Calculated properties

| Crystal | Space group | Case | Functional | Remark | Result |
|---|---|---|---|---|---|
| CdSiAsP | Cc | V(P) defect | r2SCAN with HSE06 band edges | further charges may be stable | trap level Et − Ev (-/2-) 1.77 eV; trap depth Ec − Et (-/2-) 0.05 eV |
| Sr23PbHf4O32 | Cmmm | - | r2SCAN | - | G-modulus 58 GPa; E 145 GPa |
| Ca2Sb2S5 | P21/c | - | HSE06 | - | optical permittivity ε_opt 6.55; index of refraction 2.56; birefringence 0.185; sub-bandgap reflectance 0.192; electronic polarisability 35.0 Å³ per formula unit |
| Ba5Rh2Au2 | Cmce | - | r2SCAN | - | total DOS at the Fermi energy calculated with SOC 0.66 per eV per atom |
| NbRuP | Pnma | - | r2SCAN | - | number of 4d electrons per niobium atom in filled states 4.3; Nb 4d-band center vs. EF (occupied states) -3.08 eV; number of 4d electrons per ruthenium atom in filled states 7.3; Ru 4d-band center vs. EF (occupied states) -3.18 eV; number of 3p electrons per phosphorus atom in filled states 3.4; P 3p-band center vs. EF (occupied states) -5.59 eV |
| Fe2Co3Ga | P-3m1 | - | r2SCAN | - | imaginary part of the interband dielectric function averaged over 800–2500 nm 18.5; average 700–1350 nm optical absorption per particle volume for a small spherical nanoparticle in water 5.1 μm² per μm³; average 400–700 nm optical absorption per particle volume for a small spherical nanoparticle in water 13.1 μm² per μm³ |
| Tl2CuCrBr6 | Fm-3m | - | r2SCAN+U+rVV10 | - | centroid of the occupied Cr 3d PDOS (E_VBM = 0) -2.69 eV; number of 4p electrons per bromine atom in filled states 5.4; centroid of the occupied Br 4p PDOS (E_VBM = 0) -2.57 eV |
| LaBiO2S | P3m1 | - | r2SCAN | signs depend on the cell's orientation | Pockels coefficient r51 -8.89 pm/V; Pockels coefficient r13 -7.31 pm/V; Pockels coefficient r33 -1.38 pm/V; Pockels coefficient r22 0.12 pm/V |
| C10H11FINO2 | P-1 | - | r2SCAN+rVV10 | - | elastic tensor component C11 25.6 GPa; elastic tensor component C12 8.0 GPa; elastic tensor component C13 7.4 GPa; elastic tensor component C22 15.6 GPa; elastic tensor component C23 7.5 GPa; elastic tensor component C33 24.1 GPa |
| Ba7Al13 | P-3m1 | (0001) surface, ending in Al over Ba | r2SCAN | - | work function φ 2.9 eV |
| C3H3N7O3 | P-1 | - | SevenNet-0+D3(BJ) (machine-learned potential) | doubtful: it relaxed to a cell whose proportions differ from the given one's by over 8% | formation energy -0.1 eV atom⁻¹ |
| WIn2OF5 | I4mm | at 6 GPa | PBEsol | - | D(E) averaged from about 0.2 eV below to about 0.2 eV above EF 0.589 states/eV per atom |
| Zr2Ni9Zn | P4/mmm | - | r2SCAN | - | mean Bader effective charge QB of Zr 1.57 e; mean Bader effective charge QB of Ni -0.38 e; mean Bader effective charge QB of Zn 0.31 e |
| Zr4ZnC2 | Cmcm | - | r2SCAN | - | volume 16 Å3/atom |
| α-uranyl dihydroxide | - | conduction electrons | r2SCAN + SOC | The electrons are so heavy that they may hop rather than move in bands, which the calculation assumes | maximum PF/τ at 300 K 9.9 ×10¹⁰ W/(m K² s); maximum PF/τ at 600 K 12 ×10¹⁰ W/(m K² s); maximum PF/τ at 900 K 11 ×10¹⁰ W/(m K² s) |
| KHg(SCN)3 | P21/m | - | r2SCAN | - | bandgap (r2SCAN, SOC not included) 2.35 eV |
| CdGa4As4Se | R3m | C on As's site, site 3a at 0 0 0.85, in the growth that favours it most | r2SCAN with HSE06 band edges | - | defect formation enthalpy with the Fermi energy at midgap 1.79 eV |
| ZrMoGa3 | I4/m | nonmagnetic calculation | r2SCAN | - | volume 17 Å3/atom |
| I4/mcm TlInTe2(100) on P-3m1 BaMg2P2(0001) | - | - | r2SCAN+rVV10 with HSE06 band edges | - | valence band offset Ev(TlInTe2) − Ev(BaMg2P2) -0.737 eV; conduction band offset Ec(TlInTe2) − Ec(BaMg2P2) -1.58 eV |
| Ag2GeF7 | C2/c | - | r2SCAN | has imaginary modes; without LO-TO splitting | maximum zone-center phonon frequency (no LO-TO splitting) 613 1/cm |
| CsInBr3 | Fm-3m | - | SevenNet-0 (machine-learned potential) | - | formation energy -1.4 eV atom⁻¹ |
| PtPdGeSi | Pm | under uniaxial strain of +2% in the [001] direction | rSCAN | - | D(E) averaged from about 0.2 eV below to about 0.2 eV above EF 0.262 states/eV per atom |
| amorphous Si72Ba28 oxynitride with 40% N | - | - | r2SCAN+rVV10 | a learned potential made the glass | harmonic vibrational heat capacity per unit mass at 100 K 0.197 J/g·K; harmonic vibrational heat capacity per unit mass at 150 K 0.288 J/g·K; harmonic vibrational heat capacity per unit mass at 200 K 0.365 J/g·K; harmonic vibrational heat capacity per unit mass at 250 K 0.429 J/g·K; harmonic vibrational heat capacity per unit mass at 300 K 0.483 J/g·K; harmonic vibrational heat capacity per unit mass at 400 K 0.562 J/g·K |
| SrPdCuSn2 | I-4m2 | - | r2SCAN | - | unscreened free-carrier plasma energy ħω_p 5.51 eV; lowest principal unscreened plasma frequency 5.24 eV; lowest plasmon energy 12.27 eV; Q_LSP (−ε′/ε″) at 633 nm 0.32; fraction of incident sunlight absorbed by an opaque specimen 41 %; visible light transmittance of a 10 nm film 44 % |